Calculated properties

According to r2SCAN, LuCmN2 (#166) has a formation energy of -1.78 eV per atom. According to r2SCAN+rVV10, ordered GeTe0.75S0.25 (#7) has a formation energy of -0.06 eV per atom. According to r2SCAN, TiRb6F12 (#148) has a formation energy of -2.85 eV per atom. According to r2SCAN, Al12Cu12Li5 (#217) has a formation energy of -0.17 eV per atom. According to PET-MAD-S 1.6 (machine-learned potential), α-Ta2C has a formation energy of -0.72 eV per atom. In experiments on it, the formation enthalpy is -203 kJ/mol (298 K). At the r2SCAN+rVV10 level, BaRuCl6 (C2/c) shows a formation energy of -1.65 eV per atom. At the PBEsol level, MoCsSeO6 (#149) shows a formation energy of -1.51 eV per atom. According to r2SCAN, Ga3Ir4FeLa2 (#115) (remark: not the ground state) has a formation energy of -0.70 eV per atom. According to r2SCAN, Eu4As2O (I4/mmm) has a formation energy of -1.91 eV per atom. At the HSE06 level, InCuNi4 (#216) (remark: doubtful: it includes the strain energy of another functional's geometry) shows a formation energy of 0.13 eV per atom. According to r2SCAN, Rh5Fe2W (#139) has a formation energy of -0.19 eV per atom. At the HSE06 level, Al4BNP4 (R3m) shows a formation energy of -0.51 eV per atom. At the r2SCAN level, Al4AgPt2Co (#47) shows a formation energy of -0.63 eV per atom. According to PBEsol, LiRhTe2 (P-3m1) has a formation energy of -0.62 eV per atom. According to r2SCAN, ZrSc4N5 (#12) has a formation energy of -2.17 eV per atom. At the r2SCAN level, La2Rh3Ge (R-3m) shows a formation energy of -0.88 eV per atom. At the AM05 level, InFeMn2 (#123) shows a formation energy of 0.29 eV per atom. According to r2SCAN, CuRhNa2H6 (#164) has a formation energy of -0.27 eV per atom. According to r2SCAN, BaNb2Si4O14 (Cmm2) has a formation energy of -3.05 eV per atom. At the r2SCAN+rVV10 level, Y2CaTe4 (#10) shows a formation energy of -1.74 eV per atom. According to r2SCAN, A15 Ta3Ge (Pm-3n) has a formation energy of -0.19 eV per atom. According to r2SCAN, ordered Mn2FeGe0.5Si0.5 (#115) has a formation energy of -0.16 eV per atom. According to HSE06, Al2CuPt2Ru (#115) has a formation energy of -0.29 eV per atom. According to r2SCAN+rVV10, Au3CoNi2O6 (C2/m) (remark: not the ground state) has a formation energy of -0.87 eV per atom. At the TM level, AgAuZr (#107) shows a formation energy of -0.32 eV per atom. At the r2SCAN+U level, MoCr2Na3O6 (#12) shows a formation energy of -2.17 eV per atom. At the PBEsol+D3(BJ) level, NaH2N (#59) (remark: doubtful: it includes the strain energy of another functional's geometry) shows a formation energy of -0.45 eV per atom. As measured, NaH2N (Fddd) has a formation enthalpy of -118.8 kJ/mol (298 K). According to r2SCAN, Ti5O8 (C2/m) has a formation energy of -3.18 eV per atom. According to PBEsol, Hg3La2Ba (#123) has a formation energy of -0.55 eV per atom. According to r2SCAN, Sc5AsS4 (#12) has a formation energy of -2.01 eV per atom. According to PBEsol, Hf2Ni8ZnP (Pmmm) has a formation energy of -0.49 eV per atom. According to r2SCAN, Cu2BaCs2F7 (#139) has a formation energy of -2.72 eV per atom.